Computed values

Y3Zn4Al2 [C2/m, No. 12] | PBEsol | volume of the conventional unit cell 356.5 Å³ | number of atoms in the cell 18 | volume per atom 19.80 Å³
U16O31 [I-43m, No. 217] | r²SCAN+U | volume of the conventional unit cell 1321 Å³ | number of atoms in the cell 94 | volume per atom 14.05 Å³
(CH3Cl)2(Cl2) [P21/c, No. 14] | rev-vdW-DF2 | volume of the conventional unit cell (24 atoms) 373.4 Å³
CsCl-type LaMg | r2SCAN | volume of the conventional unit cell (2 atoms) 63.04 Å³
Ti3GeO8 [Cmmm, No. 65] | r²SCANh | volume of the conventional unit cell (Z = 2) 241.0 Å³
Ti2MnIr2AgGa2 [P-4m2, No. 115] | r2SCAN | volume of the conventional unit cell (Z = 1) 117.9 Å³ | volume per atom 14.74 Å³
La5N4Cl [C2/m, No. 12] | vdW-DF3-opt2 | volume of the conventional unit cell 389.4 Å³ | number of atoms in the cell 20
Co2PtNi [Pmmm, No. 47] | EAM (force field) | volume of the conventional unit cell (Z = 1) 47.09 Å³ | volume per atom 11.77 Å³